r2SCAN run on YPtP in P-6m2 finished: superconducting gap Δ = 0.046 meV, London penetration depth λ_L = 55 nm, superconducting coherence length = 1900 nm, γ (with electron-phonon mass enhancement) = 3.5 mJ/(K² mol of formula units), Fermi-level density of states g(E_F) summed over spin = 0.36 per eV per atom, ħΩ_p = 4.2 eV
r2SCAN with HSE06 band edges run on ordered Mg0.75Zn0.25S in P-43m, S antisite on the Zn site (SZn) finished: ZPL energy for hole capture by the -1 charge state = 2.34 eV, d_FC (hole capture, initial charge state -1) = 1.01 eV, mean phonon energy ħω for hole capture at q = -1 = 21 meV, lower limit on the Huang–Rhys factor for hole capture by a center of charge -1 = 48.0, classical activation energy for non-radiative capture of a hole by the defect with charge -1 = 0.44 eV, PL band maximum ħω_max for radiative capture of a VBM hole in charge state -1 = 1.33 eV
HSE06 run on cubic GaSb, Si substitutional on Sb (SiSb) finished: total magnetic moment in charge state -1 = 0 Bohr magnetons
r2SCAN run on CrCu2Pd in P4/mmm finished: softest optical mode frequency at q = 0 (negative if unstable) = 148.8 1/cm